Calculated properties

Ag₂Ga₂Sr (space group I4/mmm, No. 139) / HSE06 / volume of the unit cell 224.0 Å³ / number of formula units Z 2
NbO₅Ta (space group Pmc2₁, No. 26) / PBEsol+U / volume of the unit cell 242.2 Å³ / number of formula units Z 2 / volume per atom 17.30 Å³
As₂Mg₄S (space group P4/mmm, No. 123) / PET-OMat-S (machine-learned potential) / volume of the unit cell (7 atoms) 155.6 Å³
Hf4SnC2Te (space group P-6m2) / r²SCAN / volume of the unit cell 139.8 Å³ / number of atoms in the cell 8
antimony(III) fluoride (space group Ama2, No. 40) / LDA / volume of the unit cell (Z = 4) 228.5 Å³
Ca9Pd (space group Cmcm) / r²SCAN / volume of the unit cell (40 atoms) 1541 Å³
WVS2Te2 (space group P3m1) / vdW-DF-C09 / volume of the unit cell 124.0 Å³ / number of atoms in the cell 6
BHf₃Ni₂Rh₃ (space group P6̄2m, No. 189) / MACE-MPA-0 (machine-learned potential) / volume of the unit cell 130.9 Å³ / number of atoms in the cell 9 / volume per atom 14.54 Å³
BiSe₄Ta (space group I4₁/a, No. 88) / AM05 / volume of the unit cell 648.8 Å³ / number of atoms in the cell 24
2H-WS2 (space group P63/mmc) / rev-vdW-DF2 / volume of the unit cell (6 atoms) 108.1 Å³
Fe₃LiO₄ (space group P1̄, No. 2) / r2SCAN+U / volume of the unit cell (Z = 1) 78.32 Å³
Li3Si (space group Immm) / LDA / volume of the unit cell 109.6 Å³ / number of atoms in the cell 8 / volume per atom 13.70 Å³
BrPW (space group P6̄m2, No. 187) / PBE+D3(BJ) / volume of the unit cell 106.6 Å³ / number of atoms in the cell 6
CdCu₂O₄Zn (space group Imm2, No. 44) / r2SCAN+rVV10 / volume of the unit cell (16 atoms) 199.9 Å³
Ca₃O₆Ru (space group C2/m, No. 12) / MACE-MPA-0 (machine-learned potential) / volume of the unit cell (20 atoms) 268.1 Å³ / volume per atom 13.41 Å³
N₄RuW₃ (space group Fmm2, No. 42) / SevenNet-l3i5 (machine-learned potential) / volume of the unit cell (Z = 8) 670.6 Å³
O₈PbSnZr₂ (space group Cmm2, No. 35) / SevenNet-0+D3(BJ) (machine-learned potential) / volume of the unit cell 317.9 Å³ / number of formula units Z 2
Al₂SeTe (space group P6̄m2, No. 187) / PET-OMAD-S+D3(BJ) (machine-learned potential) / volume of the unit cell 207.4 Å³ / number of formula units Z 2
InNbRuS₅ (space group P1, No. 1) / r2SCAN+rVV10 / volume of the unit cell 1264 Å³ / number of atoms in the cell 64 / volume per atom 19.75 Å³
GaIr₃Y₂ (space group R3̄m, No. 166) / r²SCAN / volume of the unit cell (hexagonal axes, 18 atoms) 321.2 Å³
HLaMnSi (space group P4/nmm, No. 129) / r²SCAN / volume of the unit cell (8 atoms) 138.2 Å³ / volume per atom 17.27 Å³
Ag2TcF6 (space group P-3m1) / PET-MAD-S 1.6 (machine-learned potential) / volume of the unit cell (Z = 1) 114.7 Å³
Cs₂Hg₂SnTe₄ (space group C2/m, No. 12) / r²SCAN / volume of the unit cell 698.3 Å³ / number of formula units Z 2
C15 HfZn₂ / GGA-PBE / volume of the unit cell 390.8 Å³ / number of atoms in the cell 24